First-principles data

Ga2GeHf8Si (space group P422, No. 89) by hybrid DFT (HSE06) => unit-cell volume 233.5 Å³, number of formula units Z 1
B6Nb2Ti (space group R-3m, No. 166) by DFT (r2SCAN) => unit-cell volume (hexagonal axes, 27 atoms) 243.0 Å³
BeSO4 (space group I-4) by r2SCAN+rVV10 => volume of the unit cell 135.1 Å³, number of atoms in the cell 12
alpha-Si2W by r2SCAN-L => cell volume V 81.12 Å³, number of atoms in the cell 6
Hg8SeTe7 (space group Pmm2, No. 25) by DFT (LDA) => cell volume 538.5 Å³, number of atoms in the cell 16
Mg2O4Pd (space group Cmmm, No. 65) by SevenNet-l3i5 (machine-learned potential) => volume of the unit cell (Z = 2) 158.1 Å³
Ni2In-type Mg2Sn (space group P6_3/mmc, No. 194) by PBEsol+D3 => unit cell volume 135.3 Å³, number of formula units Z 2, volume per atom 22.55 Å³
MgScSnZr5 (space group Amm2, No. 38) by DFT (r2SCAN) => volume of the conventional unit cell (16 atoms) 359.7 Å³, volume per atom 22.48 Å³